r²SCAN+rVV10 predicts that Ga2Te2ICl [Cm] has an E_above_hull of 52 meV per atom, a cohesive energy per atom of 2.94 eV per atom, a theoretical density of 4.52 g/cm^3 and a formation energy with SOC of -0.624 eV per atom.

DFT-r2SCAN predicts that the 1s core orbital of nitrogen in ordered Ga0.75Al0.25N [No. 8] (reference: TiN, in space group 225) has a core-level binding energy referenced to the VBM of 395.47 eV, a binding energy shift ΔEB of -1.70 eV, a ΔBE (initial-state contribution) of -2.76 eV and a relaxation contribution to the binding energy shift of 1.06 eV.

spin-polarised G₀W₀@HSE06 gives PtVO4 [No. 65] (start: HSE06) a height of the lowest empty d state above the conduction band bottom from one-shot GW on top of HSE06 of 0.00 eV.

PET-OMat-S+D3(BJ) (machine-learned potential) predicts that Bi4Sb2Se9 [No. 8] has a volume per atom of 27.7 A^3/atom.

DFT-r2SCAN predicts that InGa3Sn3 [No. 176] has a density of electronic states at εF of 0.48 per eV per atom.

r²SCAN+D3(BJ) gives a 2D sheet of ordered In0.5Al0.5Cl3 [No. 5] (1 ML) an energy of cleavage of 0.18 J m-2.

DFT-r2SCAN gives the 3d core orbital of ruthenium in Ba3MgRuIrO9 [No. 164] (reference: ruthenium, in space group 194) a core-level binding energy referenced to the VBM of 282.04 eV and a ΔBE (initial-state contribution) of 1.93 eV.

r²SCAN+U predicts that Fe15O16 [C2/m] has a theoretical density of 5.52 g/cm^3.

Boltzmann equation in the hybrid HSE06 gives TlCuCd2Sb2Se2S4 [No. 121] (temperature: 300) a ratio of maximum to minimum directional lattice thermal conductivity at 300 K from the Boltzmann transport equation with HSE06 of 1.01, a mean relative phonon linewidth at 300 K (HSE06) of 6.0 % and a relative coherence contribution to the lattice thermal conductivity at 300 K (HSE06) of 49 %.

r²SCAN with hybrid band edges gives amorphous Sr0.6Si0.4O1.4 on GaN (remark: a learned potential made the glass) a valence-band offset ΔEv (barrier for holes from GaN into Sr0.6Si0.4O1.4) of 0.771 eV.

DFT-r2SCAN gives KTh2V3O12 [No. 15] a volume per atom of 14.6 A^3/atom.

DFT-r2SCAN predicts that Mn2FeRhSi [No. 4] has a shear modulus of 74 GPa and a Young's modulus of elasticity of 190 GPa.

DFT-r2SCAN gives Mn3FeIr4 [No. 47] a Fermi-level DOS projected onto Mn 3d orbitals (per eV per Mn atom) of 0.36, a Fermi-level DOS projected onto Fe 3d orbitals (per eV per Fe atom) of 0.55 and a Fermi-level DOS projected onto Ir 5d orbitals (per eV per Ir atom) of 0.81.

r²SCAN shifted to the HSE06 gap predicts that NaPF6·H2O [No. 52] has an index of refraction along a at a wavelength of 589 nm of 1.36, a refractive index nb at 589 nm of 1.34 and a nc(589 nm) of 1.35.

RPA gives Ca(OH)2 [P-3m1] (on the r2SCAN+rVV10 structure) an E_form of -2.02 eV per atom. As measured, Ca(OH)2 (P-3m1) has a formation enthalpy of -986.59 kJ/mol (298 K).

DFT-r2SCAN predicts that MgPtGe2 [No. 63] has a wavelength of the reflectance dip of 540 nm and a R at the reflectance dip of 53 %.